Calculated properties

Calculations on WTe₂ (R3̄m) with r2SCAN+rVV10 yield a crystallographic density Dx of 9.32 g/cm³, an energy relative to competing phases of 37 meV atom⁻¹ and a cohesive energy (E_coh) of 4.55 eV/atom. When WTe2 (orthorhombic, Pmn21) is measured, the density is 9.44 g/cm³.
With DFT (PBEsol), we obtain for cristobalite-type BPO₄ (biaxial ε∥ = +1%, (100) plane) a harmonic mean of the directional hole effective masses of 3.745 mₑ, an isotropic shear modulus μ (Hill approximation) of 59.84 GPa, a modulus of elasticity (Hill average) of 130.7 GPa, a strain energy per atom of 1.141 meV atom⁻¹ and an average in-plane stress (tensile positive) of 1.883 GPa.
With DFT (r2SCAN), we obtain for SnGe2Te3 (P4/mmm) (at 8 GPa) a lattice parameter along the a axis of 4.149 Å, a c-axis lattice parameter of 17.58 Å, a crystallographic density Dx of 7.099 g/cm³, an average nearest-neighbor distance of 2.892 Å, a minimum distance from Sn to its nearest neighbors of 2.934 Å and a d_max from Sn to its first coordination shell of 2.983 Å.
Calculations on L12 ScAl₃ (at p = 5 GPa) with PBE+D2 yield a minimum optical phonon frequency ω_min at the Γ point (imaginary modes negative) of 241.7 cm-1.
Calculations on NaSbBr₂F₂ (P1̄) with DFT (r2SCAN) yield a computed minimum vertical gap between the valence and conduction bands of 3.67 eV.
With a fit to the RPA's screening (on r2SCAN's bands), we obtain for Cd3Br2 (P-3m1) an inverse screening length of 1.14 Å⁻¹.
Calculations on PtAu (P4/mmm) with DFT (PBEsol) yield an atomic volume of 15.9 Å³/atom.
With DFT (PBE), we obtain for LaAuGe (P6₃mc) (remark: doubtful) an electronic DOS in a window of about ±0.2 eV centered on the Fermi energy of 0.178 states/eV per atom.
Calculations on AlBAs₂ (R3m) with DFT (PBEsol) yield a crystallographic density Dx of 4.287 g/cm³, an average nearest-neighbor distance of 2.180 Å, a lattice parameter along the a axis of 3.678 Å, a c-axis lattice parameter of 18.61 Å and an average distance from the As site to the atoms in its nearest-neighbour shell of 2.239 Å.
Calculations on the (100) surface of Ag3Sb (Pmmn) (9.8 Å film) with DFT (PBE) yield an electronic DOS in a window of about ±0.2 eV centered on the Fermi energy of 0.211 states/eV per atom.
Calculations on rock-salt PuS with DFT (PBE) yield a formation energy of -1.80 eV/atom. When it is measured, the formation enthalpy is -105 kcal/mol, or -2.2766 eV/atom (298 K).
Calculations on Na₂CO₃ (C2/m) with r2SCAN+rVV10 yield a computed minimum vertical gap between the valence and conduction bands of 4.93 eV.